DFT results

LaRh4Se8 [R-3m] by r²SCAN → unscreened Drude plasma energy 1.35 eV, minimum Drude plasma frequency over polarization directions 1.04 eV, first (lowest) plasmon energy 18.57 eV, α$_{s}$ (opaque sample) 61 %, visible light transmittance of a 10 nm film 27 %, spectral width of the hyperbolic regime 0.00 eV
ScAgBi$_{2}$ [No. 129] by r2SCAN+rVV10 → unscreened Drude plasma energy 4.73 eV, minimum Drude plasma frequency over polarization directions 3.27 eV, first (lowest) plasmon energy 13.72 eV, localized surface plasmon resonance quality factor −ε$_{1}$/ε$_{2}$ at 633 nm 0.16, α$_{s}$ (opaque sample) 37 %, visible light transmittance of a 10 nm film 19 %